Q: What does HSE give for Bi1 Na3 Pm2 Te6 (space group C2/m, monoclinic) (remark: 4f levels left out)?
A: The calculated minimum vertical gap between the valence and conduction bands is 2.53 eV.